[r2SCAN] Ca2ZnSi2 (space group C2/m): field gradient Vzz (Zn) = 7.07 ×10²¹ V/m², field gradient's asymmetry (Zn) = 0.05, quadrupole coupling size (Zn) = 20.9 MHz, highest NQR line (Zn) = 6.26 MHz
[r2SCAN] Nb3B2As (space group P63/mmc): field gradient Vzz (B) = 0.17 ×10²¹ V/m², field gradient's asymmetry (B) = 0.00, quadrupole coupling size (B) = 0.163 MHz, highest NQR line (B) = 0.081 MHz, field gradient Vzz (As) = -4.81 ×10²¹ V/m², field gradient's asymmetry (As) = 0.00
[r2SCAN] MgHf5Ru6 (space group Immm): field gradient Vzz (Mg) = -0.05 ×10²¹ V/m², field gradient's asymmetry (Mg) = 0.71, quadrupole coupling size (Mg) = 0.222 MHz, highest NQR line (Mg) = 0.062 MHz
[r2SCAN] SmRu3B2 (space group P6/mmm): field gradient Vzz (Ru) = -6.58 ×10²¹ V/m², field gradient's asymmetry (Ru) = 0.89, quadrupole coupling size (Ru) = 73.2 MHz, highest NQR line (Ru) = 19.7 MHz, field gradient Vzz (B) = -0.15 ×10²¹ V/m², field gradient's asymmetry (B) = 0.00
[r²SCAN+rVV10] Rb3TiBr7 (space group Cm): field gradient Vzz (Ti) = 2.12 ×10²¹ V/m², field gradient's asymmetry (Ti) = 0.10, quadrupole coupling size (Ti) = 12.6 MHz, highest NQR line (Ti) = 2.71 MHz
[r2SCAN] TiPd2Au (space group Pmmn): field gradient Vzz (Ti) = 2.18 ×10²¹ V/m², field gradient's asymmetry (Ti) = 0.20, quadrupole coupling size (Ti) = 13.0 MHz, highest NQR line (Ti) = 2.77 MHz, field gradient Vzz (Pd) = -1.07 ×10²¹ V/m², field gradient's asymmetry (Pd) = 0.02
[r2SCAN] LaGeF7 (space group P21/c): field gradient Vzz (La) = -10.4 ×10²¹ V/m², field gradient's asymmetry (La) = 0.81, quadrupole coupling size (La) = 52.0 MHz, highest NQR line (La) = 10.4 MHz, field gradient Vzz (Ge) = -0.43 ×10²¹ V/m², field gradient's asymmetry (Ge) = 0.92
[r2SCAN] Nb5VMn4 (space group P4/mmm): field gradient Vzz (V) = 2.22 ×10²¹ V/m², field gradient's asymmetry (V) = 0.00, quadrupole coupling size (V) = 2.79 MHz, highest NQR line (V) = 0.598 MHz
[r2SCAN] AcAsO (space group Cmcm): field gradient Vzz (Ac) = 18.9 ×10²¹ V/m², field gradient's asymmetry (Ac) = 0.26, field gradient Vzz (As) = 23.2 ×10²¹ V/m², field gradient's asymmetry (As) = 0.03, quadrupole coupling size (As) = 174 MHz, highest NQR line (As) = 87.2 MHz
[r2SCAN] SrRhIrB2 (space group I-4m2): field gradient Vzz (B) = 1.23 ×10²¹ V/m², field gradient's asymmetry (B) = 0.37, quadrupole coupling size (B) = 1.21 MHz, highest NQR line (B) = 0.617 MHz
[r2SCAN] Na4(AsO4)(OH) (space group Pnma): field gradient Vzz (H) = 4.56 ×10²¹ V/m², field gradient's asymmetry (H) = 0.00, quadrupole coupling size (H) = 0.315 MHz, highest NQR line (H) = 0.237 MHz, field gradient Vzz (As) = 2.45 ×10²¹ V/m², field gradient's asymmetry (As) = 0.31
[r2SCAN] ZrRu2IrB (space group P4/mmm): field gradient Vzz (Zr) = 0.52 ×10²¹ V/m², field gradient's asymmetry (Zr) = 0.00, quadrupole coupling size (Zr) = 2.23 MHz, highest NQR line (Zr) = 0.668 MHz
[r²SCAN+U] CrSnGeO6 (space group P42nm): field gradient Vzz (Ge) = 2.11 ×10²¹ V/m², field gradient's asymmetry (Ge) = 0.35, quadrupole coupling size (Ge) = 10.0 MHz, highest NQR line (Ge) = 1.65 MHz
[r2SCAN] InGaSn2 (space group P4/mmm): field gradient Vzz (Ga) = 0.29 ×10²¹ V/m², field gradient's asymmetry (Ga) = 0.00, quadrupole coupling size (Ga) = 1.18 MHz, highest NQR line (Ga) = 0.590 MHz, field gradient Vzz (Sn) = 2.21 ×10²¹ V/m², field gradient's asymmetry (Sn) = 0.08
[r²SCAN+rVV10] C8H8CuF6N4Sb (space group P-1): field gradient Vzz (Cu) = 12.1 ×10²¹ V/m², field gradient's asymmetry (Cu) = 0.06, quadrupole coupling size (Cu) = 64.3 MHz, highest NQR line (Cu) = 32.2 MHz, field gradient Vzz (Sb) = 0.97 ×10²¹ V/m², field gradient's asymmetry (Sb) = 0.39
[r2SCAN] ThNiPH (space group P4/nmm): field gradient Vzz (Th) = 13.0 ×10²¹ V/m², field gradient's asymmetry (Th) = 0.00, quadrupole coupling size (Th) = 978 MHz, highest NQR line (Th) = 293 MHz, field gradient Vzz (Ni) = 2.30 ×10²¹ V/m², field gradient's asymmetry (Ni) = 0.00
[r2SCAN] K4Mo2O6S2·3H2O (space group C2/c): field gradient Vzz (Mo) = -4.21 ×10²¹ V/m², field gradient's asymmetry (Mo) = 0.66, quadrupole coupling size (Mo) = 2.24 MHz, highest NQR line (Mo) = 0.628 MHz, field gradient Vzz (S) = 4.24 ×10²¹ V/m², field gradient's asymmetry (S) = 0.21
[r²SCAN+U] Tl2NiPtO6 (space group C2/m): field gradient Vzz (Tl) = -23.0 ×10²¹ V/m², field gradient's asymmetry (Tl) = 0.24, field gradient Vzz (Ni) = 7.24 ×10²¹ V/m², field gradient's asymmetry (Ni) = 0.11, quadrupole coupling size (Ni) = 28.3 MHz, highest NQR line (Ni) = 14.2 MHz
[r²SCAN+U] Co2P5O16 (space group P2/c): field gradient Vzz (Co) = -2.93 ×10²¹ V/m², field gradient's asymmetry (Co) = 0.19, quadrupole coupling size (Co) = 29.8 MHz, highest NQR line (Co) = 6.36 MHz
[r2SCAN] TbGa3 (space group P63/mmc): field gradient Vzz (Ga) = -0.70 ×10²¹ V/m², field gradient's asymmetry (Ga) = 0.85, quadrupole coupling size (Ga) = 2.90 MHz, highest NQR line (Ga) = 1.61 MHz
[r2SCAN] K2Tl(CO3)2 (space group C2/m): field gradient Vzz (K) = 1.12 ×10²¹ V/m², field gradient's asymmetry (K) = 0.63, quadrupole coupling size (K) = 1.63 MHz, highest NQR line (K) = 0.865 MHz, field gradient Vzz (Tl) = 30.0 ×10²¹ V/m², field gradient's asymmetry (Tl) = 0.26
[r²SCAN+rVV10] CsIBr4 (space group C2/c): field gradient Vzz (Cs) = 3.48 ×10²¹ V/m², field gradient's asymmetry (Cs) = 0.68, quadrupole coupling size (Cs) = 0.289 MHz, highest NQR line (Cs) = 0.059 MHz, field gradient Vzz (I) = -155 ×10²¹ V/m², field gradient's asymmetry (I) = 0.01
[r²SCAN+rVV10] C16H16O2 (space group P21/c): field gradient Vzz (O) = -18.2 ×10²¹ V/m², field gradient's asymmetry (O) = 0.20, quadrupole coupling size (O) = 11.3 MHz, highest NQR line (O) = 3.35 MHz
[r2SCAN] CaNiGe3 (space group Cmmm): field gradient Vzz (Ca) = -0.72 ×10²¹ V/m², field gradient's asymmetry (Ca) = 0.77, quadrupole coupling size (Ca) = 0.706 MHz, highest NQR line (Ca) = 0.142 MHz, field gradient Vzz (Ni) = -4.55 ×10²¹ V/m², field gradient's asymmetry (Ni) = 0.35
[r2SCAN] HfTiW4 (space group F-43m): field gradient Vzz (Hf) = 0.00 ×10²¹ V/m², field gradient Vzz (Ti) = 0.00 ×10²¹ V/m², field gradient Vzz (W) = -12.9 ×10²¹ V/m², field gradient's asymmetry (W) = 0.00
[r²SCAN+rVV10] Hg3TeS2F6 (space group P-3m1): field gradient Vzz (Te) = 1.24 ×10²¹ V/m², field gradient's asymmetry (Te) = 0.00, field gradient Vzz (S) = -11.1 ×10²¹ V/m², field gradient's asymmetry (S) = 0.00, quadrupole coupling size (S) = 18.6 MHz, highest NQR line (S) = 9.31 MHz
[r2SCAN] Sc4SnN3 (space group P63/mmc): field gradient Vzz (Sn) = -31.7 ×10²¹ V/m², field gradient's asymmetry (Sn) = 0.00
[r²SCAN+rVV10] CsLiHgS2 (space group Cmme): field gradient Vzz (Cs) = 2.25 ×10²¹ V/m², field gradient's asymmetry (Cs) = 0.67, quadrupole coupling size (Cs) = 0.187 MHz, highest NQR line (Cs) = 0.038 MHz, field gradient Vzz (Li) = 0.06 ×10²¹ V/m², field gradient's asymmetry (Li) = 0.07
[r2SCAN] CaZn2Al5 (space group Immm): field gradient Vzz (Ca) = 1.06 ×10²¹ V/m², field gradient's asymmetry (Ca) = 0.58, quadrupole coupling size (Ca) = 1.05 MHz, highest NQR line (Ca) = 0.216 MHz, field gradient Vzz (Zn) = -1.43 ×10²¹ V/m², field gradient's asymmetry (Zn) = 0.77
[r²SCAN+U] lithium iron(III) pyrophosphate (LiFeP2O7) (space group C2): field gradient Vzz (P) = 5.53 ×10²¹ V/m², field gradient's asymmetry (P) = 0.08
[r2SCAN] UScPt6 (space group P4/mmm): field gradient Vzz (Sc) = -0.11 ×10²¹ V/m², quadrupole coupling size (Sc) = 0.597 MHz, highest NQR line (Sc) = 0.125 MHz
[r2SCAN] Mg2In5 (space group I4/mmm): field gradient Vzz (Mg) = -0.20 ×10²¹ V/m², field gradient's asymmetry (Mg) = 0.39, quadrupole coupling size (Mg) = 0.964 MHz, highest NQR line (Mg) = 0.281 MHz